DFT results

- ZrZn2In (P4/mmm), (111) surface: r2SCAN (remark: on (111), next to Zn and Zr) energy of dissociatively adsorbed NH3 with adjacent fragments, using the r²SCAN functional -1.22 eV